DFT results

- Y2SnSe4 (space group Cmcm, no. 63): r2SCAN+rVV10 unit cell volume (Z = 4) 763.8 Å³
- CrFeCo2 (space group I-4m2, no. 119): DFT (PBEsol) (remark: doubtful) unit cell volume 83.82 Å³, number of atoms in the cell 8
- ordered Sn0.5Si0.5O2 (space group Cmmm, no. 65): DFT (PBEsol) cell volume 119.2 Å³, number of atoms in the cell 12, volume per atom 9.937 Å³
- MgYAu2 (space group P63/mmc): SOGGA11 conventional cell volume 171.0 Å³, number of formula units Z 2